Calculated properties

Q: What does DFT (r2SCAN) give for an interstitial germanium atom in Ca₂ScO₃ [#71]?
A: The ΔV on adding one Ge atom is 46.4 Å^3 and the change in total magnetization of the cell upon insertion of one Ge atom is 0.00 Bohr magnetons.